First-principles data

Crystal; Space group; Case; Method; Result
Ca6NbO8; Fm-3m; -; DFT-r2SCAN; "electrons per atom (filled shells, Nb 4d) 2.9; band centre from the valence band top (filled shells, Nb 4d) -5.48 eV; electrons per atom (filled shells, O 2p) 5.3; band centre from the valence band top (filled shells, O 2p) -5.34 eV"
SrPa2Se6; P-31m; -; r2SCAN+rVV10; "mean Bader charge (Sr) 1.57 e; mean Bader charge (Pa) 2.19 e; mean Bader charge (Se) -0.99 e"
NiPd3Ge4; No. 6; -; DFT-r2SCAN; "states at the Fermi level per eV per atom of its element (Ni 3d) 0.38; states at the Fermi level per eV per atom of its element (Pd 4d) 0.17; states at the Fermi level per eV per atom of its element (Ge 4s) 0.069; states at the Fermi level per eV per atom of its element (Ge 4p) 0.24"
Bi3SbS4Te2; No. 8; -; GAM; hole mass (harmonic mean over directions) 0.373 m_e
Pt3AuAl8; No. 221; -; DFT (LDA); lowest optical phonon at the zone centre (negative if imaginary) 99.51 cm⁻¹
Sc4GaAl3; R-3m; -; DFT-r2SCAN; bulk modulus 82 GPa
C16H19NO; No. 2; -; r2SCAN+rVV10; "quadrupole coupling size (N) 3.66 MHz; highest NQR line (N) 3.04 MHz"
AlTe; No. 225; -1.5% uniaxial strain along [001]; DFT-PBEsol; "density of states within about 0.2 eV of the Fermi level 0.435 states/eV per atom; mean Fermi velocity 9.949 10⁵ m/s; energy relative to the unstrained cell 1.785 meV/atom; uniaxial stress, positive in tension -1.699 GPa"